formula & symmetry & case & theory & Sn Mössbauer isomer shift with respect to CaSnO₃ or SnO₂ [mm/s] & electric quadrupole splitting at the tin nucleus [mm/s] & electric field gradient (EFG) Vzz at tin nuclei [×10²¹ V/m²] & quadrupole asymmetry parameter for tin \\
\hline
TlLaSnCl₆ & P3̄1c & 119Sn Mössbauer spectroscopy & r2SCAN+rVV10 & 4.36 & -0.12 & 1.47 & 0.00 \\